DFT results

At the LDA level, a two-dimensional structure of ordered AlSe0.5S0.5 (R3m, rhombohedral) (3 layers) (remark: doubtful) shows a valence band maximum below the vacuum level of 5.89 eV.